First-principles data

crystal; space group; functional; remark; result
In₆AlBN₈; P4̄2m, tetragonal; GFN1-xTB (tight binding); -; cell volume V (Z = 1) 239.2 Å³
InAl₂PSb₂; Cm, monoclinic; DFT (r2SCAN); -; "unit cell volume 337.3 Å³; number of formula units Z 2"
RuSi; Cmcm, orthorhombic; r²SCAN-L; -; "cell volume V 119.4 Å³; number of formula units Z 4"
Cs2DyAg3Te4; Pnma; r²SCAN+rVV10; -; unit cell volume (Z = 4) 1295 Å³
AgSn₂; I4/mcm, tetragonal; DFT (PBEsol); -; "cell volume V 275.4 Å³; number of formula units Z 4"
SrRhGa₃; I4mm, tetragonal; DFT (LDA); -; "unit cell volume 191.8 Å³; number of atoms in the cell 10"
PdPtAu₆; P4/mmm, tetragonal; DFT (r2SCAN); -; "unit cell volume 134.9 Å³; number of formula units Z 1; volume per atom 16.86 Å³"
AlS₂; P1̄, triclinic; DFT (LDA); doubtful: it relaxed to a cell whose proportions differ from the given one's by over 8%; "volume of the conventional unit cell 123.1 Å³; number of formula units Z 2"
B20 RuGe; P213; DFT (PBE); -; "unit-cell volume 117.2 Å³; number of formula units Z 4"
Mg₂Sb₂O₇; P1̄, triclinic; SevenNet-0+D3(BJ) (machine-learned potential); doubtful; "cell volume 273.5 Å³; number of atoms in the cell 22; volume per atom 12.43 Å³"
Nb₆Cu₇; R3̄m, rhombohedral; DFT (r2SCAN); -; "unit cell volume (hexagonal axes) 561.5 Å³; number of formula units Z 3"
Ti₄TaV₃Mn₂; Amm2, orthorhombic; MACE-MPA-0 (machine-learned potential); -; unit cell volume (Z = 2) 288.6 Å³
Sn₄Ge₉Si₃; P3m1, trigonal; PET-OMAD-S (machine-learned potential); -; "cell volume 400.4 Å³; number of formula units Z 1"
SbI₂Cl₇; P1̄, triclinic; optB86b-vdW; -; unit-cell volume (20 atoms) 644.8 Å³
Sc8Cd3Ag; C2/m; DFT (PBEsol); -; cell volume (Z = 2) 524.3 Å³
Zr₆IrBi₂; P6̄2m, hexagonal; PET-OMat-S (machine-learned potential); -; "conventional cell volume 205.8 Å³; number of atoms in the cell 9"
TaBiSb₂O₁₀; Pm, monoclinic; DFT (PBE); -; "cell volume 209.5 Å³; number of atoms in the cell 14"
NbVN₂; P6̄m2, hexagonal; optB86b-vdW; -; "unit-cell volume (4 atoms) 38.38 Å³; volume per atom 9.594 Å³"
SrLaZn₂Si₂; Pmma, orthorhombic; DFT (PBEsol); -; unit-cell volume (12 atoms) 267.7 Å³
A15 V₃Ga; -; DFT (r2SCAN); -; "unit-cell volume 111.7 Å³; number of formula units Z 2"
Mg5ZnO6; P-6m2; DFT (PBEsol); -; "unit-cell volume 133.2 Å³; number of atoms in the cell 12"
Ge₃Br₂I₄; P3̄m1, trigonal; rev-vdW-DF2; -; "unit cell volume 303.7 Å³; number of atoms in the cell 9"
SnMoS₄; P6̄m2, hexagonal; PBE+D3(BJ); -; "volume of the conventional unit cell 116.7 Å³; number of atoms in the cell 6"
BAl₃N₄; P4̄3m, cubic; LAK; -; "conventional cell volume (8 atoms) 74.37 Å³; volume per atom 9.296 Å³"
Ta₃NbO₁₀; Amm2, orthorhombic; DFT (PBEsol); -; "unit-cell volume 482.3 Å³; number of atoms in the cell 28"
LaSH; P6̄m2, hexagonal; HSEsol; -; "unit cell volume 53.04 Å³; number of formula units Z 1; volume per atom 17.68 Å³"
Sr₅Ca₃Ni₂S₁₂; R32, rhombohedral; DFT (r2SCAN); -; "unit cell volume (hexagonal axes) 1514 Å³; number of formula units Z 3; volume per atom 22.94 Å³"
Ba11Ga9C60; Cm; r²SCAN+rVV10; -; "unit cell volume 2174 Å³; number of formula units Z 2"
ScInSiGeO7; P1; DFT (PBE); -; unit-cell volume (Z = 1) 139.1 Å³
K₂PtC₂; P3̄m1, trigonal; PET-MAD-S 1.6 (machine-learned potential); -; volume of the conventional unit cell (5 atoms) 117.3 Å³
Au₂Sb; Fm3̄m, cubic; LAK; -; volume of the unit cell (12 atoms) 301.2 Å³
Ba3SrGa3Al3O12Te; P1; DFT (r2SCAN); -; volume of the unit cell (Z = 1) 451.9 Å³